DFT results

When Co4Pt5Cu (P4/mmm) is calculated with EAM (force field), the unit-cell volume (Z = 1) is 128.7 Å³.
When ZrTi5C6 (P4/mmm) is calculated with PET-MAD-S 1.6 (machine-learned potential), the unit-cell volume (Z = 1) is 129.3 Å³.
When PtRh2W3 (P3m1) is calculated with DFT-LDA, the unit-cell volume is 87.85 Å³ and the number of atoms in the cell is 6.
We ran r2SCAN meta-GGA on L12 Al3Nb and found that its unit-cell volume is 62.72 Å³ and its number of atoms in the cell is 4.
When Ag2Br6Ru (R-3) is calculated with r2SCAN+rVV10, the unit-cell volume (hexagonal axes) is 701.5 Å³ and the number of atoms in the cell is 27.
When GaGe3In4Zn4 (P1) is calculated with SevenNet-l3i5 (machine-learned potential) (remark: doubtful: it relaxed to a cell whose proportions differ from the given one's by over 8%), the unit-cell volume (Z = 1) is 252.0 Å³.
We ran PET-OMat-S (machine-learned potential) on RhMnS4 (P21/c) and found that its unit-cell volume (Z = 2) is 171.9 Å³.
We ran DFT-LDA on BiIn2Te (R-3m) and found that its unit-cell volume (hexagonal axes, Z = 3) is 339.9 Å³.